Calculated properties

Crystal & Symmetry & Method & Energy separation between the two highest valence bands [eV] \\
\hline
Rb2PdSb2 & Cmcm & r2SCAN+rVV10 & 0.00 \\
Na$_2$YAcSe$_4$ & P2/m & r2SCAN+rVV10 & 0.01 \\
CaZrGeO$_5$ & C2/c & r2SCAN & 0.06 \\
magnesium orthosilicate & P$\bar{3}$m1 & r2SCAN & 0.36 \\